Calculated properties

| Compound | Symmetry | Theory | Result |
|---|---|---|---|
| NaZr2PTe2 | R-3m | r²SCAN | conventional cell volume (hexagonal axes) 438.2 Å³; number of formula units Z 3 |
| Ti₂Os₄GaAs | No. 123 | r²SCAN | cell volume V 113.0 Å³; number of atoms in the cell 8 |